Computed values

hexagonal Al3IrY3GeSi (space group P-6, hexagonal)
functional: DFT-r2SCAN
bulk modulus: 104 GPa

monoclinic HfSe3(001) on an orthorhombic SiSe2(110) substrate
functional: r2SCAN+rVV10 with HSE06 band edges
valence offset (film less substrate): 0.53 eV
conduction offset (film less substrate): -1.30 eV